Within r²SCAN+U, RaY2Mn2O7 (I4/mmm) is found to have an energy above hull (E_hull) of 70 meV/atom, an electronic density of states at the Fermi level N(EF) of 0.08 per eV per atom, a bare linear specific-heat coefficient γb of 2.2 mJ/(mol K²), a density of 6.76 g cm⁻³ and a SOC-corrected formation energy of -2.953 eV atom⁻¹.
orthorhombic Ca2Cu4Ga5 (Immm) was studied in r²SCAN, where its energy above hull (E_hull) equals 87 meV/atom, its cohesive energy Ec equals 3.37 eV atom⁻¹, its electronic density of states at the Fermi level N(EF) equals 0.31 per eV per atom, its bare linear specific-heat coefficient γb equals 8.0 mJ/(mol K²) and its density equals 5.92 g cm⁻³.
Within r²SCAN, hexagonal Co6Ge6Hf (P6/mmm) is found to have an energy above hull (E_hull) of 74 meV/atom, a cohesive energy Ec of 4.62 eV atom⁻¹, an electronic density of states at the Fermi level N(EF) of 0.50 per eV per atom, a bare linear specific-heat coefficient γb of 15.2 mJ/(mol K²), a density of 9.64 g cm⁻³ and a SOC-corrected formation energy of -0.159 eV atom⁻¹.
Within r²SCAN+U, rhombohedral MnO8S2Sr (R-3) is found to have a vibrational entropy at 50 K of 19 J/(mol K), a vibrational entropy at 100 K of 71 J/(mol K), a vibrational entropy at 200 K of 162 J/(mol K), a vibrational entropy at 298 K of 233 J/(mol K), a vibrational entropy at 600 K of 395 J/(mol K) and a vibrational entropy at 1000 K of 533 J/(mol K).
orthorhombic O4SiV2 (Pnma) (element: V) was studied in harmonic phonons in HSE06 (as a correction to r²SCAN's, with PBEsol+U's Born charges), where its HSE06 ratio of the top to the bottom of the first phonon gap (1 if gapless) equals 1.03, its HSE06 zero-point energy equals 82.8 meV/atom, its HSE06 vibrational entropy S_vib at 298 K equals 104.3 J/(mol K), its CV (298 K, harmonic, HSE06) equals 120.4 J/(mol K), its vanadium phonon band centre (HSE06 hybrid functional) equals 251 cm⁻¹ and its HSE06 mean force constant of V equals 220 N/m.
Within r²SCAN, monoclinic CTaZr (C2/m) is found to have an energy above hull (E_hull) of 69 meV/atom, a cohesive energy Ec of 7.74 eV atom⁻¹, an electronic density of states at the Fermi level N(EF) of 0.58 per eV per atom, a bare linear specific-heat coefficient γb of 4.11 mJ/(mol K²), a density of 10.23 g cm⁻³ and a SOC-corrected formation energy of -0.662 eV atom⁻¹.
LaRu2B2 (Fddd) was studied in r²SCAN, where its energy above hull (E_hull) equals 0.0 meV/atom, its cohesive energy Ec equals 6.37 eV atom⁻¹, its electronic density of states at the Fermi level N(EF) equals 0.38 per eV per atom, its bare linear specific-heat coefficient γb equals 4.45 mJ/(mol K²) and its density equals 7.97 g cm⁻³.
tetragonal Cu5Ni4 (I4/mmm) was studied in PBEsol+DMFT, where its electronic specific-heat coefficient γ equals 35.100 mJ/(mol K²).
orthorhombic CdMg2S3 (Fdd2) was studied in r²SCAN, where its vibrational entropy at 50 K equals 19.8 J/(mol K), its vibrational entropy at 100 K equals 55.2 J/(mol K), its vibrational entropy at 200 K equals 121.8 J/(mol K), its vibrational entropy at 298 K equals 172.8 J/(mol K), its vibrational entropy at 600 K equals 270.6 J/(mol K) and its vibrational entropy at 1000 K equals 345.6 J/(mol K).
Within PET-OMAD-S (machine-learned potential), cubic NbTa2W (F-43m) is found to have a lowest zone-center optical phonon frequency (negative if imaginary) of 108.9 cm⁻¹, an αV/3 (300 K) of 7.731 ppm/K, a Grüneisen constant γ at 300 K of 1.901, a molar heat capacity at constant pressure and 300 K of 97.56 J/(mol K) and an absolute entropy at 298.15 K of 155.76 J/(mol K).
Within PBEsol+DMFT, trigonal Hf9NbO3Ta2 (P-3m1) (uniaxial [0001] strain of -2.25%, laterally clamped) is found to have an electronic specific-heat coefficient γ of 20.76 mJ/(mol K²).
Within r²SCAN, harmonic, MgFeIr (Cmcm) is found to have an upper bound over lower bound of the lowest forbidden phonon frequency range (DFT-r2SCAN, 1 if there is none) of 1, a zero-point vibrational energy (ZPVE) from the r2SCAN meta-GGA of 34.8 meV/atom and a r²SCAN-calculated S_vib at 298 K of 91.8 J/(mol K).